Simulation summary

1. Pu<sub>4</sub>UO<sub>10</sub> (I4/m): r2SCAN+U magnetic moment per formula unit 18.0 μB
2. Ta<sub>2</sub>TbB<sub>6</sub> (P6/mmm): PBE (remark: 4f moments left out) magnetic moment per formula unit 0.00 μB